Simulation summary

We ran r2SCAN meta-GGA on Pt₂SnSi in Pmn2₁, no. 31 and found that its magnetic moment is 0.00 μB per formula unit.

We ran r2SCAN meta-GGA on MoNi3 in Pmmn and found that its magnetic moment is 0.00 μB/formula unit.

When Ba₂Zr₇O₁₆ in R3̄, no. 148 is calculated with r2SCAN+rVV10, the M_tot is 0.00 μB per formula unit.

We ran PBEsol+SOC on MoVTe₄ in P6̄m2, no. 187 and found that its magnetic moment is 0.90 μB/formula unit.

We ran r2SCAN+rVV10 on MnCO3 in P2/c (remark: not the ground state) and found that its total spin moment per formula unit is 5.0 μB.

We ran r2SCAN meta-GGA on MnFeIr4 in P4mm and found that its net magnetic moment is 0.00 μB/formula unit.

We ran BLYP+SOC on Sr₂RuAlO₆ in Fm3̄m, no. 225 (remark: not the ground state) and found that its magnetic moment is 2.75 μB per formula unit.

When CsRbBr₆ in I422, no. 97 is calculated with r2SCAN meta-GGA, the net magnetic moment is 0.00 μB/formula unit.

When Sr₂HfSnN₄ in R3̄m, no. 166 is calculated with r2SCAN meta-GGA, the net magnetic moment is 0.00 μB/formula unit.

We ran r2SCANh on LiBeAl₃Si₃₃C₃₆ in Cm, no. 8 and found that its total spin moment is 0.00 μB per formula unit.

We ran r2SCAN meta-GGA on La₁₂Co₆Ge in Im3̄, no. 204 (remark: the magnetic order is undecided) and found that its total magnetization per formula unit is 0.60 μB.

We ran r2SCAN meta-GGA on CsAlTiO₄ in R3̄m, no. 166 and found that its total spin moment per formula unit is 0.00 μB.

When Li4Cr2TcO7 in P1 is calculated with r2SCAN+rVV10, the total magnetic moment is 7.0 μB/formula unit.

When Ca2Y3Si3 in P63/mcm is calculated with r2SCAN meta-GGA, the total magnetic moment is 0.92 μB per formula unit.

We ran HSE06 hybrid DFT on Ba₃Nb₄O₁₂ in Im3̄m, no. 229 and found that its total spin moment per formula unit is 0.61 μB.

When gamma-copper monobromide is calculated with r2SCAN+rVV10, the total magnetization per formula unit is 0.00 μB.

When MoRh8 in I4/mmm is calculated with r2SCAN meta-GGA, the net moment per formula unit is 0.00 μB.

When SrPb₂Bi in Cmcm, no. 63 is calculated with r2SCAN+rVV10, the magnetic moment is 0.00 μB/formula unit.

We ran r2SCANh on Na₂InAlSn₄ in P2₁, no. 4 and found that its magnetic moment is 0.00 μB/formula unit.

We ran HSE06+D3 on BiTeI in P3m1 and found that its M_tot is 0.00 μB per formula unit.

We ran r2SCAN+rVV10 on NbReO₆ in P1̄, no. 2 and found that its net moment is 0.00 μB/formula unit.

When KNaO in P4/nmm, no. 129 is calculated with r2SCAN+rVV10, the magnetic moment is 0.00 μB per formula unit.

When FeNiGe2O6 in R-3 is calculated with RPBE (remark: not the ground state), the total spin moment is 6.0 μB per formula unit.

We ran HSE06 hybrid DFT on Tl₄MgNb₂O₈ in P3̄1m, no. 162 and found that its magnetic moment per formula unit is 0.00 μB.